PdSnSe2 in R-3m was studied in r2SCAN, where its density of electronic states g(E) within roughly 0.2 eV on either side of the Fermi level equals 0.579 states/eV per atom, its mean Fermi speed equals 6.800 10⁵ m/s, its free-carrier plasma energy averaged over all directions equals 6.097 eV, its ab-plane unscreened plasma frequency equals 6.039 eV, its intraband plasma frequency ω_p (E ∥ c) equals 6.212 eV and its directionally averaged resistivity–mean free path product equals 9.958 10⁻¹⁶ Ω m².

Within PBEsol, cobalt monogermanide in Pnma (-3% (010) biaxial strain) is found to have a density of electronic states g(E) within roughly 0.2 eV on either side of the Fermi level of 0.854 states/eV per atom, an energy relative to the unstrained structure of 8.715 meV/atom and a ⟨σ_∥⟩ (tension positive) of -2.601 GPa.

Within PBEsol, InAg2Ni3 in C2 (under an applied pressure of 5 GPa) is found to have a density of electronic states g(E) within roughly 0.2 eV on either side of the Fermi level of 0.751 states/eV per atom.

Within HSE06, TlAgSr2 in P21/m is found to have a density of electronic states g(E) within roughly 0.2 eV on either side of the Fermi level of 0.563 states/eV per atom.

Hf4Si3Ge in Pm (lattice parameters set to Pt4Si3Ge values) was studied in LDA, where its density of electronic states g(E) within roughly 0.2 eV on either side of the Fermi level equals 0.290 states/eV per atom.

Within LDA, Mo3W4 in R-3m is found to have a density of electronic states g(E) within roughly 0.2 eV on either side of the Fermi level of 0.526 states/eV per atom.

Within PBEsol, Mo4Ge3Sn in Amm2 (under an applied pressure of 1 GPa) is found to have a density of electronic states g(E) within roughly 0.2 eV on either side of the Fermi level of 0.815 states/eV per atom.

Within r2SCAN, Ag4Pd2Ti in C2/m (ε_[010] = +1%, uniaxial) is found to have a density of electronic states g(E) within roughly 0.2 eV on either side of the Fermi level of 0.452 states/eV per atom.

Within optPBE-vdW, manganese disilicide in P6422 is found to have a density of electronic states g(E) within roughly 0.2 eV on either side of the Fermi level of 0.384 states/eV per atom, a spin polarization near E_F of 92.89 %, an isotropic shear modulus μ (Hill approximation) of 94.62 GPa, an E_VRH of 241.1 GPa, an elastic modulus C11 of 327.2 GPa and an elastic modulus C12 of 73.70 GPa.

Within optB86b-vdW, VLiCs2I6 in P-3m1 is found to have a density of electronic states g(E) within roughly 0.2 eV on either side of the Fermi level of 0.704 states/eV per atom, a spin polarization near E_F of 100 % and a largest single-site spin moment (m_max) of 1.969 μ_B.

HgTi in P4/nmm was studied in MS2, where its density of electronic states g(E) within roughly 0.2 eV on either side of the Fermi level equals 0.749 states/eV per atom, its mean Fermi speed equals 3.676 10⁵ m/s, its spin polarization near E_F equals 52.77 % and its largest single-site spin moment (m_max) equals 0.428 μ_B.

SnPt3 in P63/mmc was studied in PBEsol, where its density of electronic states g(E) within roughly 0.2 eV on either side of the Fermi level equals 0.565 states/eV per atom.